Simulation summary

AgAuF4(100)/Ge(100), fit 2
functional: r2SCAN+rVV10 with HSE06 band edges
valence band lineup (AgAuF4 measured from Ge): -1.82 eV
conduction band lineup (AgAuF4 measured from Ge): -0.191 eV

I41/amd ThCl4(001) on Fm-3m RbI(100)
functional: r2SCAN+rVV10 with HSE06 band edges
valence band lineup (ThCl4 measured from RbI): -2.20 eV
conduction band lineup (ThCl4 measured from RbI): -1.72 eV

ZnGeP2(110)/CuGaS2(110)
functional: r2SCAN+rVV10 with HSE06 band edges
valence band lineup (ZnGeP2 measured from CuGaS2): 0.375 eV
conduction band lineup (ZnGeP2 measured from CuGaS2): 0.0590 eV

NaCl(100)/CsICl2(12-32)
functional: r2SCAN+rVV10 with HSE06 band edges
valence band lineup (NaCl measured from CsICl2): -1.07 eV
conduction band lineup (NaCl measured from CsICl2): 2.41 eV

Na2O(111)/MoSe2(0001)
functional: r2SCAN+rVV10 with HSE06 band edges
valence band lineup (Na2O measured from MoSe2): 0.282 eV
conduction band lineup (Na2O measured from MoSe2): 2.47 eV

Tl2O(0001)/rhombohedral Al2O3(0001)
functional: r2SCAN+rVV10 with HSE06 band edges
valence band lineup (Tl2O measured from Al2O3): 2.19 eV
conduction band lineup (Tl2O measured from Al2O3): -5.04 eV

ZrSiO4(100)/NbO2(100)
functional: r2SCAN+rVV10 with HSE06 band edges
valence band lineup (ZrSiO4 measured from NbO2): -3.59 eV
conduction band lineup (ZrSiO4 measured from NbO2): 1.38 eV

SrMg2N2(10-11)/MnS(100)
functional: r2SCAN+rVV10 with HSE06 band edges
valence band lineup (SrMg2N2 measured from MnS): 0.0889 eV
conduction band lineup (SrMg2N2 measured from MnS): 0.215 eV

P63/mmc MoTe2(0001) on P-3m1 HfS2(0001)
functional: r2SCAN+rVV10 with HSE06 band edges
valence band lineup (MoTe2 measured from HfS2): 1.10 eV
conduction band lineup (MoTe2 measured from HfS2): 0.46 eV

RbLaS2(0001)/hexagonal MoTe2(0001), fit 2
functional: r2SCAN+rVV10 with HSE06 band edges
valence band lineup (RbLaS2 measured from MoTe2): 0.607 eV
conduction band lineup (RbLaS2 measured from MoTe2): 2.83 eV

GeSb2Te4(0001)/Bi2O2Se(103)
functional: r2SCAN+rVV10 with HSE06 band edges
valence band lineup (GeSb2Te4 measured from Bi2O2Se): 0.740 eV

NaCl(100)/HgI2(001)
functional: r2SCAN+rVV10 with HSE06 band edges
valence band lineup (NaCl measured from HgI2): -1.31 eV
conduction band lineup (NaCl measured from HgI2): 3.60 eV

cubic ZnS(110)/BAs(110)
functional: r2SCAN+rVV10 with HSE06 band edges
valence band lineup (ZnS measured from BAs): -1.63 eV
conduction band lineup (ZnS measured from BAs): 0.02 eV

Fm-3m Ba2MgWO6(100) on Fm-3m CaS(100)
functional: r2SCAN+rVV10 with HSE06 band edges
valence band lineup (Ba2MgWO6 measured from CaS): -2.06 eV
conduction band lineup (Ba2MgWO6 measured from CaS): -1.17 eV

R-3m KBiS2(10-14) on F-43m LiZnP(110)
functional: r2SCAN+rVV10 with HSE06 band edges
valence band lineup (KBiS2 measured from LiZnP): -1.61 eV
conduction band lineup (KBiS2 measured from LiZnP): -1.77 eV

I-42d AgInS2(110) on I-42d CuGaSe2(110)
functional: r2SCAN+rVV10 with HSE06 band edges
remark: not checked against measurements
valence band lineup (AgInS2 measured from CuGaSe2): -0.62 eV
conduction band lineup (AgInS2 measured from CuGaSe2): -0.53 eV